Calculated properties

FeNi6Zn in P4/mmm, No. 123
functional: r2SCAN meta-GGA
d ln M/d ln V: 0.58
bulk modulus of elasticity: 201 GPa

MnRhAs in Pnma
functional: r2SCAN meta-GGA
d ln M/d ln V: 0.56

Y3Al in Pm-3m
functional: r2SCAN meta-GGA
d ln M/d ln V: 2.37
bulk modulus of elasticity: 48.4 GPa

perovskite thulium nickelate in Pnma, No. 62
functional: r2SCAN+U
remark: 4f moments left out
d ln M/d ln V: 1.07
bulk modulus of elasticity: 196 GPa

Sr8InGa2 in C2/m
functional: r2SCAN meta-GGA
d ln M/d ln V: 2.36
bulk modulus of elasticity: 18.9 GPa

CuRhAsO6 in P-31c, No. 163
functional: r2SCAN meta-GGA
d ln M/d ln V: 0.03
bulk modulus of elasticity: 153 GPa

BaSr6Ca6 in P6/mmm
functional: r2SCAN meta-GGA
d ln M/d ln V: -0.05
bulk modulus of elasticity: 13.2 GPa

YCoIr2Ga4 in R-3m
functional: r2SCAN meta-GGA
d ln M/d ln V: 1.97
bulk modulus of elasticity: 127 GPa

CsEuS2 in R-3m
functional: r2SCAN+rVV10
d ln M/d ln V: 0.13
bulk modulus of elasticity: 39.6 GPa

TbCr6Ge6 in Amm2, No. 38
functional: r2SCAN meta-GGA
remark: 4f moments left out
d ln M/d ln V: 1.61
bulk modulus of elasticity: 77.0 GPa

Ta2MnCo9 in P4/mmm
functional: r2SCAN meta-GGA
d ln M/d ln V: 0.85
bulk modulus of elasticity: 192 GPa

Mg2Co3Si in R-3m, No. 166
functional: r2SCAN meta-GGA
d ln M/d ln V: 0.88
bulk modulus of elasticity: 128 GPa